Calculated properties

MS2 run on Zr [Fm-3m] finished: unit-cell volume = 91.74 Å³, number of atoms in the cell = 4
r²SCAN run on strontium oxide Sr5O4 [Cmcm] finished: conventional cell volume = 3159 Å³, number of atoms in the cell = 144, volume per atom = 21.94 Å³